Simulation summary

| Formula | Symmetry | Case | Functional | Remark | Result | measured |
|---|---|---|---|---|---|---|
| BiMoO₈Sc₂ | Cmmm | - | r²SCAN | has imaginary modes; without LO-TO splitting | highest zone-center phonon 786 cm⁻¹ | - |
| AgMg5Se6 | C2/m | - | r²SCAN | - | formation energy -1.2 eV per atom | - |
| AgF₆Te | P3̄1c | - | r²SCAN | - | magnetic moment 0.0 μB per atom | - |
| yttrium oxyfluoride | - | Y vacancy diffusion, rhombohedral, -3 charge state | CCSD(T) embedded in RPA+ | not checked against measurements | migration barrier (one hop, over the shortest distance, 3.58 Å) 3.42 eV | - |
| AgBr₆Rb₃Tl₂ | C2/m | - | r²SCAN+rVV10 | - | calculated least direct gap with spin-orbit coupling 3.38 eV | - |
| Ag5Cu4 | I4/mmm | - | EAM (force field) | without LO-TO splitting | highest zone-center phonon 225 cm⁻¹ | - |
| AgMn6(P3O10)(P2O7)2 | P21/m | neutral O vacancy | r²SCAN+U | - | change of the net moment by a vacancy 0.00 μB | - |
| Au₂NiZn | Fm3̄m | 197Au nuclear gamma resonance (NGR) spectrum | r²SCAN | - | quadrupole splitting (Au) 0.00 mm/s | - |
| KNaLi2Be4P4 | C2/m | - | GGA-PBEsol | - | calculated band gap 1.2 eV | - |
| YNiAs | P-6m2 | - | HSE | - | volume 18 Å³ per atom | - |
| β-cristobalite silica | I4̄2d | +0.8% isotropic strain within the (001) plane | r²SCAN | - | calculated band gap 6.5 eV | unstrained SiO2 (phase not stated): band gap 9.0 eV (indirect) |
| K2NiF4-type dicalcium silicate | - | - | r²SCAN | - | rms displacement at 298 K (Ca, c) 0.061 Å; rms displacement at 298 K (Ca, perpendicular to c) 0.071 Å; rms displacement at 298 K (Si, c) 0.055 Å; rms displacement at 298 K (Si, perpendicular to c) 0.052 Å; rms displacement at 298 K (O, c) 0.069 Å; rms displacement at 298 K (O, perpendicular to c) 0.071 Å | - |
| HNaS₃ | P2₁ | - | r²SCAN | - | electron effective mass 0.83 electron masses | - |
| Ti₄O₅(001)/TeO₂(101) contact | - | - | r²SCAN+rVV10 with HSE06 band edges | this method failed a lab check: a barrier's change between two metals on one substrate | electron barrier 1.31 eV; hole barrier 2.82 eV | - |
| GdS₃Sc | Pnma | at 600 kelvin | r²SCAN | - | cubic forces at classical thermal displacements percent of harmonic 24; four phonon percent of heat carrying phonons scattering 23; tunnelling percent of conductivity 31 | - |
| hexagonal boron nitride | - | B vacancy next to Al replacing B (VB–AlB) | PBE0 | Al_B–v_B(0) has rearranged away from the named sites | transition level above valence band (0/-1) 3.31 eV | - |